## TaO2(100)/Ta3N5(110) interface
r²SCAN+rVV10 results
d_min (film–substrate): 2.00 Å
dipole potential step across the interface: 1.07 eV

## Fm-3m ZrN(100) on P-4m2 HgCdTe2(001) [zincblende (100)]
r²SCAN+rVV10 results
d_min (film–substrate): 2.87 Å
dipole potential step across the interface: -2.25 eV